First-principles data

At the MACE-MPA-0 (machine-learned potential) level, tetragonal Fe2Au3Ni3 (No. 115) shows a conventional cell volume (8 atoms) of 111.8 Å³.

According to SevenNet-l3i5 (machine-learned potential), trigonal Cu2GaAlO4 (No. 164) has a unit cell volume of 86.17 Å³ and a number of formula units Z of 1.

At the revTPSS level, NbOsP (F-43m) shows a unit cell volume (12 atoms) of 201.6 Å³.

According to HSE06 hybrid DFT, monoclinic HgCd2STe2 (No. 5) has a cell volume V (12 atoms) of 341.8 Å³.

According to r2SCAN meta-GGA, monoclinic Zn2MoO5 (No. 5) has a volume of the unit cell of 1806 Å³ and a number of atoms in the cell of 160.

At the r2SCAN meta-GGA level, orthorhombic ThTi2N4 (No. 65) shows a volume of the conventional unit cell of 179.5 Å³ and a number of formula units Z of 2.

According to DFT (PBEsol), orthorhombic BaPdS2 (No. 63) has a conventional cell volume (Z = 4) of 399.0 Å³.

According to r2SCAN meta-GGA, monoclinic W3Al4Ge2 (No. 5) has a unit cell volume (Z = 2) of 269.8 Å³.

At the sX-LDA level, cubic LiTaRhTl (No. 216) shows a unit cell volume of 245.7 Å³, a number of atoms in the cell of 16 and a volume per atom of 15.36 Å³.

At the WC level, orthorhombic HfWRu2 (No. 47) shows a volume of the unit cell of 62.98 Å³ and a number of atoms in the cell of 4.

At the r2SCAN meta-GGA level, rhombohedral ordered In0.75Ga0.25Sb (No. 160) shows a unit cell volume (hexagonal axes, 24 atoms) of 807.5 Å³.

According to MACE-MPA-0 (machine-learned potential), orthorhombic Rh2GaAs (No. 26) has a unit cell volume (8 atoms) of 126.6 Å³.

At the DFT (PBEsol) level, rhombohedral ZrNbMoP3 (No. 146) shows a volume of the unit cell (hexagonal axes, Z = 3) of 284.8 Å³.

At the HSE12 level, tetragonal La3AuCu2 (No. 123) shows a unit cell volume (6 atoms) of 155.7 Å³ and a volume per atom of 25.95 Å³.

According to r2SCAN meta-GGA, rhombohedral Li2Pr2Cu15 (No. 166) has a cell volume (hexagonal axes) of 800.3 Å³ and a number of formula units Z of 3.

According to HSE06 hybrid DFT, hexagonal Na2CaNb4O8 (No. 189) has a unit cell volume of 521.5 Å³ and a number of atoms in the cell of 45.

At the MACE-MPA-0 (machine-learned potential) level, monoclinic InAl3N2As2 (No. 8) shows a unit cell volume of 277.7 Å³ and a number of formula units Z of 2.

At the MACE-MPA-0 (machine-learned potential) level, NbWGe4 (P4/mmm) shows a unit cell volume of 95.90 Å³ and a number of atoms in the cell of 6.

According to PET-MAD (a learned potential that was trained on r2SCAN), at its own relaxed structure and not DFT's, wurtzite GaN (P63mc) has a unit cell volume (4 atoms) of 45.48 Å³.

At the DFT (PBEsol) level, In2Si2O7 (C2/m) shows a unit cell volume of 265.2 Å³ and a number of atoms in the cell of 22.

According to r2SCAN meta-GGA, orthorhombic Mg4N2Se (No. 63) has a unit cell volume (Z = 4) of 391.5 Å³.

At the PBE+D3(BJ) level, monoclinic ordered SnSe0.75S1.25 (No. 8) shows a unit cell volume of 569.1 Å³ and a number of atoms in the cell of 24.

According to DFT (PBEsol), rhombohedral Hf2CO (No. 166) has a unit cell volume (hexagonal axes) of 143.7 Å³, a number of atoms in the cell of 12 and a volume per atom of 11.97 Å³.

According to r2SCAN meta-GGA, rhombohedral cadmium metagermanate (No. 167) has a volume of the conventional unit cell (hexagonal axes, Z = 6) of 312.4 Å³.

According to r2SCAN0, rhombohedral FLiBe (No. 148) has a unit cell volume (hexagonal axes, Z = 18) of 1323 Å³.

At the MACE-MPA-0 (machine-learned potential) level, orthorhombic YbPtGe (No. 62) shows a unit cell volume (Z = 4) of 234.9 Å³ and a volume per atom of 19.58 Å³.

At the DFT (PBE) level, rhombohedral Li2TiWO6 (No. 146) shows a unit cell volume (hexagonal axes) of 327.4 Å³ and a number of formula units Z of 3.

According to DFT (PBE), cubic zirconium(IV) nitride (No. 220) has a volume of the conventional unit cell of 450.2 Å³ and a number of formula units Z of 4.

At the DFT (PBEsol) level, monoclinic Rb2TiBr4I2 (No. 12) shows a cell volume of 617.3 Å³ and a number of formula units Z of 2.

According to DFT (PBE), orthorhombic PtSi (Pnma) has a cell volume V of 123.0 Å³ and a number of atoms in the cell of 8.

According to r2SCAN meta-GGA, rhombohedral Cs3KPb4O6 (No. 146) has a unit-cell volume (hexagonal axes) of 1094 Å³ and a number of formula units Z of 3.

According to MACE-MPA-0 (machine-learned potential), orthorhombic VTaO4 (No. 65) has a volume of the conventional unit cell (Z = 2) of 138.6 Å³.